crystal; space group; measured; theory; result
strontium lanthanum tantalum oxide Sr2LaTa3O11; No. 71; -; GW (G0W0@r²SCAN); "calculated smallest direct gap 5.21 eV; Z_VBM 0.76; renormalisation factor Z at the conduction-band minimum 0.81; calculated band gap including spin-orbit coupling 5.09 eV; calculated minimum direct band gap with spin-orbit coupling 5.09 eV"
actinium tin iodide Ac2SnI2; No. 166; -; hybrid DFT (HSE06); "calculated smallest direct gap 0.85 eV; calculated band gap including spin-orbit coupling 0.57 eV; calculated minimum direct band gap with spin-orbit coupling 0.80 eV"
sodium silver aluminum fluoride NaAg2AlF6; No. 148; -; hybrid DFT (HSE06); "calculated smallest direct gap 4.70 eV; calculated band gap including spin-orbit coupling 4.34 eV; calculated minimum direct band gap with spin-orbit coupling 4.51 eV"
Rb2SnTeS5; No. 36; -; r²SCAN+rVV10; "calculated smallest direct gap 1.25 eV; calculated band gap including spin-orbit coupling 1.24 eV"
La3BiS6; P21/m; -; hybrid DFT (HSE06); calculated smallest direct gap 1.82 eV
silver magnesium neptunium sulfide Ag2MgNpS4; No. 10; -; hybrid DFT (HSE06); calculated smallest direct gap 1.88 eV
C15H12O4; P21; -; hybrid DFT (HSE06); "calculated smallest direct gap 2.78 eV; calculated band gap including spin-orbit coupling 2.78 eV"
PdAs2F8; No. 12; -; hybrid DFT (HSE06); "calculated smallest direct gap 2.77 eV; calculated band gap including spin-orbit coupling 2.74 eV"
CaUBr6; C2/c; -; r²SCAN+rVV10; "calculated smallest direct gap 1.04 eV; calculated band gap including spin-orbit coupling 0.79 eV"
bismuth technetium oxide BiTcO5; No. 2; -; hybrid DFT (HSE06); calculated smallest direct gap 2.69 eV
rhombohedral antimony selenide; No. 166; "Sb2Se3 (Pnma): band gap 1.15 eV; Sb2Se3 (phase not stated): smallest direct gap 1.17 eV (polycrystal, stoichiometric)"; hybrid DFT (HSE06); "calculated smallest direct gap 0.32 eV; calculated band gap including spin-orbit coupling 0.19 eV; calculated minimum direct band gap with spin-orbit coupling 0.19 eV"
magnesium borohydride (Mg(BH4)2); No. 102; -; hybrid DFT (HSE06); "calculated smallest direct gap 6.70 eV; calculated band gap including spin-orbit coupling 6.70 eV"